Computed values

Lu<sub>2</sub>Ni<sub>2</sub>GaGe<sub>3</sub> (Amm2) by PBEsol -> conventional cell volume 266.4 Å³, number of atoms in the cell 16, volume per atom 16.65 Å³
Cr<sub>3</sub>NiBi<sub>4</sub> (P-3m1) by PBEsol -> conventional cell volume 170.4 Å³, number of atoms in the cell 8
TiPt<sub>2</sub>Ag (I4/mmm) by LAK -> conventional cell volume 129.6 Å³, number of atoms in the cell 8
trigonal Se (P3121) by LDA (remark: doubtful: it relaxed to a cell whose proportions differ from the given one's by over 8%) -> conventional cell volume (3 atoms) 69.21 Å³, volume per atom 23.07 Å³
NaI (P63mc) by PBE -> conventional cell volume 183.2 Å³, number of atoms in the cell 4
Hf<sub>3</sub>Te<sub>2</sub> (I4/mmm) by r2SCAN+D4 -> conventional cell volume (Z = 2) 251.8 Å³
barium pentatitanate (BaTi<sub>5</sub>O<sub>11</sub>) (P2<sub>1</sub>/c) by r2SCAN -> conventional cell volume 806.5 Å³, number of atoms in the cell 68
Ba4Pt (Pm-3m) by HSE06 -> conventional cell volume (5 atoms) 263.9 Å³
Sb3S4 (P63/m) by r2SCAN -> conventional cell volume (14 atoms) 353.4 Å³
Sc<sub>2</sub>InGaN<sub>4</sub> (Pm) by PBEsol -> conventional cell volume 110.3 Å³, number of formula units Z 1
Sc<sub>2</sub>Al (P6<sub>3</sub>/mmc) by vdW-DF-cx -> conventional cell volume 125.7 Å³, number of formula units Z 2, volume per atom 20.95 Å³
trinickel tetrasulfide (Ni<sub>3</sub>S<sub>4</sub>) (Fd-3m) by PBEsol -> conventional cell volume (Z = 8) 806.4 Å³
potassium hexafluorophosphate (KPF<sub>6</sub>) (R-3) by r2SCAN+rVV10 -> conventional cell volume (hexagonal axes, Z = 3) 297.1 Å³
CaMnZnF<sub>6</sub> (P312) by MACE-MPA-0 (machine-learned potential) -> conventional cell volume 128.6 Å³, number of atoms in the cell 9
Y<sub>2</sub>Cu<sub>2</sub>CdTe<sub>5</sub> (R3m) by PBE -> conventional cell volume (hexagonal axes) 900.0 Å³, number of atoms in the cell 30
pyrite iridium dioxide by LDA -> conventional cell volume 112.4 Å³, number of formula units Z 4
ZnGaSbTe (P3m1) by r2SCAN+rVV10 -> conventional cell volume (12 atoms) 340.2 Å³, volume per atom 28.35 Å³
NbPtGe (Pnma) by PBEsol -> conventional cell volume 188.9 Å³, number of atoms in the cell 12
MnIrZn4 (C2/m) by SevenNet-0 (machine-learned potential) -> conventional cell volume (12 atoms) 164.3 Å³, volume per atom 13.70 Å³
Hf<sub>4</sub>CN<sub>2</sub> (I-4m2) by PBE -> conventional cell volume 192.2 Å³, number of formula units Z 2
SrGdCuTe<sub>3</sub> (Cmcm) by r2SCAN+rVV10 -> conventional cell volume 713.5 Å³, number of formula units Z 4
Mn2V2Se3S3 (Pm) by r2SCAN -> conventional cell volume 192.9 Å³, number of formula units Z 1, volume per atom 19.29 Å³
Ta<sub>4</sub>GeP<sub>3</sub> (C2) by r2SCAN+SOC -> conventional cell volume 258.8 Å³, number of formula units Z 2
CsMnZrF7 (Cmcm) by r2SCAN+U -> conventional cell volume 632.0 Å³, number of formula units Z 4